compound & space group & case & functional & thermoelectric power (TEP) at 900 K with doping of 1e+18 per cubic centimetre [uV/K] & thermoelectric power (TEP) at 900 K with doping of 1e+19 per cubic centimetre [uV/K] & thermoelectric power (TEP) at 900 K with doping of 1e+20 per cubic centimetre [uV/K] & thermoelectric power (TEP) at 900 K with doping of 1e+21 per cubic centimetre [uV/K] \\
\hline
defect chalcopyrite ZnGa2Te4 & I-4 & electrons & HSE06 + SOC & -640 & -443 & -257 & -111 \\